When Nb4GaC2P (space group No. 187) is calculated with PBEsol, the density of states within about 0.2 eV of the Fermi energy is 0.372 states/eV per atom.
When Ti4GaAl3 (space group Pmmm) is calculated with r2SCAN, the shortest Ti–Ti bond length is 2.79 Å, the shortest Al–Al bond length is 2.80 Å and the nearest-neighbour Ga–Al distance is 2.81 Å.
We ran r2SCAN on the Ti-V-Rh compound Ti3VRh2 (space group No. 123) and found that its volume per atom is 14.9 Å³ per atom.
We ran PET-MAD-S 1.6 (machine-learned potential) on the Ag-Zn compound Ag2Zn3 (space group No. 166) and found that its frequency of the lowest Γ-point optical mode (negative values denote imaginary frequencies) is 86.19 1/cm.
We ran r2SCAN on the (101) surface of CaZnO2 (calcium zinc oxide) (space group No. 62) (top layer Zn, then O) and found that its theoretical band gap energy at the crystal face is 2.46 eV.
When cubic AgCl(100) covered by cubic AlAs(100), fit 2 is calculated with r2SCAN+rVV10, the interfacial work of separation is 1.14 J/m2, the shortest nearest-neighbor distance across the interface is 2.37 Å and the potential step due to the interface dipole is 1.38 eV.
We ran r2SCAN on Dy2Co12P7 (dysprosium cobalt phosphide) (space group No. 174) and found that its number of electrons in occupied 5d states per Dy atom is 2.6, its normalized first moment of the occupied Dy 5d projected density of states about EF is -3.72 eV, its number of electrons in occupied 3d states per Co atom is 7.9, its normalized first moment of the occupied Co 3d projected density of states about EF is -2.40 eV, its number of electrons in occupied 3p states per P atom is 3.7 and its normalized first moment of the occupied P 3p projected density of states about EF is -5.51 eV.
We ran r2SCAN + SOC on electrons in Be2TeSe (space group I-42d) and found that its Seebeck coefficient at 900 K and a carrier concentration of 1e+18 cm⁻³ is -621 μV K⁻¹, its Seebeck coefficient at 900 K and a carrier concentration of 1e+19 cm⁻³ is -424 μV K⁻¹, its Seebeck coefficient at 900 K and a carrier concentration of 1e+20 cm⁻³ is -232 μV K⁻¹ and its Seebeck coefficient at 900 K and a carrier concentration of 1e+21 cm⁻³ is -81 μV K⁻¹.
We ran HSE06 on LiSc2TaO6 (space group R3) (+2.25% biaxial strain in the (0001) plane, other dimensions held) and found that its frequency of the lowest Γ-point optical mode (negative values denote imaginary frequencies) is 146.3 1/cm.
We ran TM on the Hf-Fe-Pd compound HfFePd6 (space group No. 123) and found that its density of states within about 0.4 eV of the Fermi energy is 0.619 states/eV per atom, its spin polarization around the Fermi energy is -22.55 % and its maximum atom-resolved spin moment is 3.391 Bohr magnetons.
When anti-CdCl2-type Cs2O (space group R-3m) is calculated with r2SCAN+rVV10, the one-dimensional r.m.s. amplitude of vibration of cesium atoms at 298 K is 0.169 Å and the one-dimensional r.m.s. amplitude of vibration of oxygen atoms at 298 K is 0.194 Å.
When substitutional Pd on the Ag site (Pd_Ag) in Li5Ag3Sn4O12 (lithium silver tin oxide) (space group No. 12) is calculated with r2SCAN+rVV10, against HSE06's band edges, the position of the defect's donor level below E_CBM is 1.92 eV, the acceptor level above the VBM is 1.94 eV, the deepest defect level measured from the nearest band edge is 0.93 eV, the E_peak of the acceptor emission is 1.57 eV and the classical energy barrier to non-radiative capture at the defect is 1.79 eV.
When hexagonal MnScO3 (temperature: 300 K) is calculated with r2SCAN+U, the median mean free path of heat-carrying phonons is 50 nm, the κ-weighted median phonon speed is 4.4 km s⁻¹ and the median lifetime of heat-carrying phonons is 8.0 ps.
When ScNi2Si3 (scandium nickel silicide) (space group No. 139) ([100] axis strained uniaxially by +1%) is calculated with PBEsol+DMFT, the maximum long-time d-shell magnetic moment in the paramagnetic phase is 0.082 Bohr magnetons, the largest instantaneous d-shell magnetic moment is 0.985 Bohr magnetons and the quasiparticle mass enhancement 1/Z is 1.096.
When Cmcm V2B3(010) on P4/ncc Sr3SiO5(101) is calculated with r2SCAN+rVV10 with HSE06 band edges (remark: this method failed a lab check: a barrier's change between two metals on one substrate), the electron injection barrier is 1.85 eV and the hole injection barrier is 3.77 eV.
When Na2ZnSiO4 (space group Pc) is calculated with r2SCAN, the magnetic moment per atom is 0.00 μB per atom.